crystal  symmetry  functional  remark  result
rhombohedral YSc₃Al₈  R3m  DFT-r2SCAN  -  conventional cell volume (hexagonal axes) 667.8 Å³; number of formula units Z 3
monoclinic Nb₂V₂O₇F₅  Cm  r2SCAN+rVV10  -  conventional cell volume 555.5 Å³; number of formula units Z 2
PtOSe  P3m1  rVV10  -  conventional cell volume 47.34 Å³; number of formula units Z 1; volume per atom 15.78 Å³
orthorhombic Ti₄In₅AgAl₆  Fmmm  DFT-r2SCAN  -  conventional cell volume 1136 Å³; number of formula units Z 4; volume per atom 17.76 Å³
tetragonal LiZn₂InS₄  I4̄2m  HSE06+D3  -  conventional cell volume (Z = 2) 324.3 Å³
hexagonal GeO₂  P6₄22  DFT-r2SCAN  -  conventional cell volume 147.8 Å³; number of atoms in the cell 9
rhombohedral Cs₄Au₇Sn₂  R3̄m  DFT-r2SCAN  -  conventional cell volume (hexagonal axes, Z = 3) 1231 Å³
tetragonal PdNiSi  P4/nmm  DFT-HSE06  -  conventional cell volume 74.72 Å³; number of atoms in the cell 6
cubic CsKNaYCl₆  F4̄3m  DFT-r2SCAN  -  conventional cell volume 1206 Å³; number of formula units Z 4; volume per atom 30.16 Å³
rhombohedral ErCoH₆  R3̄m  DFT-r2SCAN  -  conventional cell volume (hexagonal axes, Z = 3) 177.4 Å³
tetragonal La₃NdTe₄Cl₄  I4mm  DFT-PBEsol  -  conventional cell volume 652.0 Å³; number of atoms in the cell 24
orthorhombic K₃F₂Br  Immm  SevenNet-0 (machine-learned potential)  -  conventional cell volume (12 atoms) 318.5 Å³
orthorhombic La₂NbO₅  Pnma  DFT-HSE06  -  conventional cell volume 516.8 Å³; number of formula units Z 4
tetragonal SrLa₂Nb₂O₉  I4/mmm  DFT-PBEsol  -  conventional cell volume (28 atoms) 384.4 Å³
monoclinic Cs₂ZnGe₃S₈  P2₁/c  LAK  it relaxed far from the starting structure  conventional cell volume (Z = 4) 1620 Å³
orthorhombic Ni₁₄IrPt  Amm2  DFT-r2SCAN  -  conventional cell volume (Z = 2) 360.3 Å³
tetragonal MgAc₂O₄  I4/mmm  MACE-MPA-0 (machine-learned potential)  -  conventional cell volume (14 atoms) 208.4 Å³; volume per atom 14.89 Å³
Cd5S3SeTe  R3m  PET-OMat-S (machine-learned potential)  -  conventional cell volume (hexagonal axes, 30 atoms) 863.1 Å³
Co3TlInO8  Cm  PET-OMat-S (machine-learned potential)  -  conventional cell volume 287.6 Å³; number of atoms in the cell 26; volume per atom 11.06 Å³
tetragonal Sc₂B₃N₅  I4̄m2  DFT-r2SCAN  -  conventional cell volume (Z = 2) 175.0 Å³; volume per atom 8.749 Å³
monoclinic Si₃CO₈  C2  DFT-HSE06  -  conventional cell volume 338.1 Å³; number of formula units Z 2
VCr  Pm-3m  DFT-PBEsol  -  conventional cell volume 23.81 Å³; number of atoms in the cell 2
triclinic C₈H₆CrO₄  P1̄  DFT (LDA)  -  conventional cell volume (Z = 2) 386.9 Å³
rhombohedral SrHgBr₃  R3c  PET-MAD-S 1.6 (machine-learned potential)  -  conventional cell volume (hexagonal axes, Z = 6) 1074 Å³
orthorhombic GeSi₂  Imma  PET-OMAD-S (machine-learned potential)  -  conventional cell volume 249.8 Å³; number of atoms in the cell 12
tetragonal TaAgZnIn  P4mm  DFT-PBEsol  -  conventional cell volume 68.18 Å³; number of atoms in the cell 4; volume per atom 17.04 Å³
tetragonal TaAu₃  I4/mmm  DFT-r2SCAN  -  conventional cell volume 137.9 Å³; number of atoms in the cell 8
Pt  -  DFT (LDA)  -  conventional cell volume (4 atoms) 59.10 Å³
trigonal AlBN₂  P3m1  rev-vdW-DF2  -  conventional cell volume (Z = 2) 63.60 Å³
triclinic Ag₈Mn₇PoF₄₈  P1  DFT-r2SCAN  -  conventional cell volume (Z = 1) 838.4 Å³
tetragonal Pb₂SeTe  P4/mmm  DFT-r2SCAN  -  conventional cell volume 129.3 Å³; number of formula units Z 1; volume per atom 32.33 Å³
rock-salt BaSe  Fm3̄m  HSEsol  -  conventional cell volume (Z = 4) 282.8 Å³; volume per atom 35.35 Å³